Simulation summary

Ba3Sr2CaTe6 [No. 12] by r²SCAN+rVV10 -> square root of the per-axis mean-square displacement (MSD) of Ba at 0 K 0.041 angstrom, square root of the per-axis mean-square displacement (MSD) of Sr at 0 K 0.045 angstrom, square root of the per-axis mean-square displacement (MSD) of Ca at 0 K 0.058 angstrom, square root of the per-axis mean-square displacement (MSD) of Te at 0 K 0.042 angstrom
Li3BP2O8 [P-1] by r²SCAN -> square root of the per-axis mean-square displacement (MSD) of Li at 0 K 0.089 angstrom, square root of the per-axis mean-square displacement (MSD) of B at 0 K 0.052 angstrom, square root of the per-axis mean-square displacement (MSD) of P at 0 K 0.040 angstrom, square root of the per-axis mean-square displacement (MSD) of O at 0 K 0.057 angstrom
CaSc2TiO6 [No. 146] by r²SCAN -> square root of the per-axis mean-square displacement (MSD) of Ca at 0 K 0.047 angstrom, square root of the per-axis mean-square displacement (MSD) of Sc at 0 K 0.041 angstrom, square root of the per-axis mean-square displacement (MSD) of Ti at 0 K 0.039 angstrom, square root of the per-axis mean-square displacement (MSD) of O at 0 K 0.055 angstrom
Ba4MnSn3O12 [No. 229] by r²SCAN+U -> square root of the per-axis mean-square displacement (MSD) of Ba at 0 K 0.034 angstrom, square root of the per-axis mean-square displacement (MSD) of Mn at 0 K 0.035 angstrom, square root of the per-axis mean-square displacement (MSD) of Sn at 0 K 0.028 angstrom, square root of the per-axis mean-square displacement (MSD) of O at 0 K 0.059 angstrom
Sr2NiRhO6 [No. 87] by r²SCAN+U -> square root of the per-axis mean-square displacement (MSD) of Sr at 0 K 0.042 angstrom, square root of the per-axis mean-square displacement (MSD) of Ni at 0 K 0.038 angstrom, square root of the per-axis mean-square displacement (MSD) of Rh at 0 K 0.030 angstrom, square root of the per-axis mean-square displacement (MSD) of O at 0 K 0.061 angstrom
magnesium molybdate [No. 63] by r²SCAN -> square root of the per-axis mean-square displacement (MSD) of Mg at 0 K 0.052 angstrom, square root of the per-axis mean-square displacement (MSD) of Mo at 0 K 0.034 angstrom, square root of the per-axis mean-square displacement (MSD) of O at 0 K 0.059 angstrom
molybdenum dinitride [No. 187] by r²SCAN -> square root of the per-axis mean-square displacement (MSD) of Mo at 0 K 0.026 angstrom, square root of the per-axis mean-square displacement (MSD) of N at 0 K 0.045 angstrom
Na4SiO4 [P-1] by r²SCAN -> square root of the per-axis mean-square displacement (MSD) of Na at 0 K 0.064 angstrom, square root of the per-axis mean-square displacement (MSD) of Si at 0 K 0.043 angstrom, square root of the per-axis mean-square displacement (MSD) of O at 0 K 0.060 angstrom